crystal & symmetry & system & method & remark & result \\
\hline
AgCd2AlTe4 & I-42m & - & r2SCAN+rVV10 & - & mean on site force constant (Ag) 48 N/m; mean on site force constant (Cd) 78 N/m; mean on site force constant (Al) 134 N/m; mean on site force constant (Te) 113 N/m \\
Sc2CrN3 & I4/mmm & - & vdW-DF-C09 & not the ground state; doubtful: it includes the strain energy of another functional's geometry & formation energy -1.86 eV/atom \\
yttrium dititanate & Cmc2_1 & - & r2SCAN meta-GGA & signs depend on the cell's orientation & piezoelectric stress coefficient (e15) -1.05 C/m²; piezoelectric stress coefficient (e24) 2.92 C/m²; piezoelectric stress coefficient (e31) -0.77 C/m²; piezoelectric stress coefficient (e32) -0.18 C/m²; piezoelectric stress coefficient (e33) -2.59 C/m² \\
YAsSe & Pnma & - & HSE06 hybrid DFT & - & calculated band gap 0.00 eV \\
Ag5AuF4 & Cm & - & HSE06 hybrid DFT & - & calculated least direct gap 2.11 eV; calculated band gap with spin-orbit coupling 1.91 eV; calculated least direct gap with spin-orbit coupling 2.00 eV \\
C16H28N6O16U2 & P-1 & - & r2SCAN+SOC & - & valence spin splitting 0.00 meV; valence spin splitting coefficient α 0.00 eV Å; conduction spin splitting 0.00 meV; conduction spin splitting coefficient α 0.00 eV Å \\
tetragonal platinous sulfide & - & Pt and S on each other's sites, charge: 0 & r2SCAN meta-GGA & - & energy to exchange two nearby atoms 4.10 eV \\
MgFeNi2C & P4/mmm & -1.5% axial strain in the [100] direction & r2SCAN meta-GGA & - & density of states within about 0.2 eV of the Fermi level 0.550 states/eV per atom; spin polarisation near the Fermi level 14.33 %; largest spin moment on one atom 2.398 μB \\
CuOF2 & C2/m & - & r2SCAN+rVV10 & - & electron effective mass 8.10 m_e \\
BaAg2Hg2O4 & P4/nbm & - & r2SCAN meta-GGA & - & field gradient Vzz (Ag) -23.0 ×10²¹ V/m²; field gradient's asymmetry (Ag) 0.22; field gradient Vzz (Ba) 3.67 ×10²¹ V/m²; field gradient's asymmetry (Ba) 0.00; quadrupole coupling size (Ba) 21.0 MHz; highest NQR line (Ba) 10.5 MHz \\
w-boron nitride & - & Be_B center, at the chemical potential limit most favorable to the defect & r2SCAN with HSE06 band edges & further charges may be stable & formation energy with Fermi level in mid gap -0.31 eV \\
La2TiO5(001)/Ge(110) heterostructure & - & - & r2SCAN+rVV10 with HSE06 band edges & - & valence offset (film less substrate) -3.39 eV; conduction offset (film less substrate) 1.03 eV \\
Ca3PdN & Pmma & - & r2SCAN meta-GGA & - & states at the Fermi level per eV per atom of its element (Ca 3d) 0.19; states at the Fermi level per eV per atom of its element (Pd 4d) 0.096; states at the Fermi level per eV per atom of its element (N 2p) 0.10 \\
Y2CoP & Amm2 & - & r2SCAN+SOC & - & orbital moments (spins along b, Co) 0.068 μB \\
MoRu3Ni2 & Amm2 & -2% axial strain in the [100] direction & r2SCAN meta-GGA & - & density of states within about 0.2 eV of the Fermi level 0.983 states/eV per atom; energy relative to the unstrained cell 6.885 meV/atom; uniaxial stress, positive in tension -8.388 GPa \\
Li3Ca2PtO6 & C2/m & - & r2SCAN meta-GGA & - & site moments (Pt) 0.36 μB \\